First-principles data

Pd3IrSr2As4 in P-4m2 by DFT-r2SCAN -> energy above hull 96 meV/atom, cohesive energy 4.20 eV/atom, states at Fermi level 0.59 per eV per atom, unenhanced Sommerfeld coefficient 14.0 mJ/(mol K²), density 8.31 g/cm³, formation energy with spin-orbit coupling -0.752 eV/atom
Cu2C2N3H2Br2 in C2/c by DFT-r2SCAN -> vibrational entropy (50 K) 42 J/(mol K), vibrational entropy (100 K) 98 J/(mol K), vibrational entropy (200 K) 180 J/(mol K), vibrational entropy (298 K) 240 J/(mol K), vibrational entropy (600 K) 370 J/(mol K), vibrational entropy (1000 K) 485 J/(mol K)
Y2Co2In2C in C2/m by DFT-r2SCAN -> energy above hull 114 meV/atom, cohesive energy 4.62 eV/atom, states at Fermi level 0.46 per eV per atom, unenhanced Sommerfeld coefficient 7.63 mJ/(mol K²), density 6.72 g/cm³
Zn5Rh2Y4 in P2/m by DFT-r2SCAN -> energy above hull 131 meV/atom, cohesive energy 3.64 eV/atom, states at Fermi level 0.65 per eV per atom, unenhanced Sommerfeld coefficient 16.8 mJ/(mol K²), density 6.42 g/cm³
In3AuRh4 in P4/mmm by DFT-r2SCAN -> energy above hull 24 meV/atom, cohesive energy 4.42 eV/atom, states at Fermi level 0.45 per eV per atom, unenhanced Sommerfeld coefficient 8.40 mJ/(mol K²), density 12.19 g/cm³, formation energy with spin-orbit coupling -0.379 eV/atom
Ni5Al3 in Im-3m by PBEsol+DMFT -> electronic heat capacity coefficient γ 11.464 mJ/(mol K²)
InNi4Ca2As3 in P-4m2 by DFT-r2SCAN -> energy above hull 71 meV/atom, cohesive energy 4.00 eV/atom, states at Fermi level 0.61 per eV per atom, unenhanced Sommerfeld coefficient 14.4 mJ/(mol K²), density 6.47 g/cm³
TaTiZr4N6 in Amm2, (100) biaxial strain, ε∥ = +2%, ε⊥ = 0 by PBEsol+DMFT -> electronic heat capacity coefficient γ 9.94 mJ/(mol K²)
ZnPd2Ni in I4/mmm by DFT-r2SCAN -> energy above hull 77 meV/atom, cohesive energy 3.86 eV/atom, states at Fermi level 0.94 per eV per atom, unenhanced Sommerfeld coefficient 8.84 mJ/(mol K²), density 10.42 g/cm³
PdFeNi2O6 in R3 by r2SCAN+U -> isochoric heat capacity (50 K) 16 J/(mol K), isochoric heat capacity (100 K) 63 J/(mol K), isochoric heat capacity (200 K) 147 J/(mol K), isochoric heat capacity (298 K) 191 J/(mol K), isochoric heat capacity (600 K) 232 J/(mol K), isochoric heat capacity (1000 K) 243 J/(mol K)
amorphous Al93Hf7 oxide by r2SCAN+rVV10 (remark: a learned potential made the glass) -> vibrational entropy at 300 K 1.62 k_B per atom, zero-point energy 89.3 meV/atom
Rh4Cu3SrO12 in Im-3 by r2SCAN+U -> energy above hull 17 meV/atom, states at Fermi level 0.36 per eV per atom, unenhanced Sommerfeld coefficient 17.0 mJ/(mol K²), density 7.05 g/cm³
Al4Pt2CoTa in P4/mmm by PBEsol+DMFT -> electronic heat capacity coefficient γ 20.008 mJ/(mol K²)
Am4NpO10 in I4/mmm by DFT-r2SCAN -> energy above hull 13 meV/atom, cohesive energy 6.02 eV/atom, states at Fermi level 0.62 per eV per atom, unenhanced Sommerfeld coefficient 21.9 mJ/(mol K²), density 11.65 g/cm³, formation energy with spin-orbit coupling -3.320 eV/atom
Ga3CoSc in Pm-3m by DFT-r2SCAN -> energy above hull 19 meV/atom, cohesive energy 3.93 eV/atom, states at Fermi level 0.37 per eV per atom, unenhanced Sommerfeld coefficient 4.40 mJ/(mol K²), density 6.91 g/cm³
AuNi3La2As4 in P-4m2 by DFT-r2SCAN -> energy above hull 43 meV/atom, cohesive energy 4.53 eV/atom, states at Fermi level 0.40 per eV per atom, unenhanced Sommerfeld coefficient 9.4 mJ/(mol K²), density 8.73 g/cm³, formation energy with spin-orbit coupling -0.858 eV/atom